We ran r²SCAN on Ir2Mg3Ca2 (No. 12) and found that its shear modulus of elasticity is 31.4 GPa, its tensile modulus is 80.8 GPa, its lateral contraction ratio ν is 0.29, its mass density is 5.92 g cm⁻³, its bulk modulus (K) is 61.6 GPa and its universal anisotropy factor A_U is 0.66.
When MoGa2MnO8 (No. 65) is calculated with r2SCAN+U, the shear modulus of elasticity is 103 GPa, the tensile modulus is 265 GPa, the lateral contraction ratio ν is 0.28, the mass density is 5.69 g cm⁻³, the bulk modulus (K) is 188 GPa and the universal anisotropy factor A_U is 2.2.
When AuAgBa4O6 (No. 63) is calculated with r²SCAN, the shear modulus of elasticity is 35.7 GPa, the tensile modulus is 93.0 GPa, the lateral contraction ratio ν is 0.30, the mass density is 7.17 g cm⁻³, the bulk modulus (K) is 75.3 GPa and the universal anisotropy factor A_U is 0.38.
We ran r²SCAN on Zn4CuLa (No. 187) and found that its shear modulus of elasticity is 42.5 GPa, its tensile modulus is 110 GPa, its lateral contraction ratio ν is 0.29, its mass density is 7.41 g cm⁻³, its bulk modulus (K) is 86.7 GPa and its universal anisotropy factor A_U is 0.28.